Calculated properties

Calculations on Sc2MnAgC [P4/mmm] with r²SCAN (remark: not the ground state; doubtful) yield a shear modulus (Hill average) of 71.40 GPa, a Young's modulus (Hill average) of 175.6 GPa, an elastic constant C11 of 230.9 GPa, an elastic constant C12 of 33.29 GPa, an elastic constant C13 of 55.10 GPa and an elastic constant C33 of 226.1 GPa.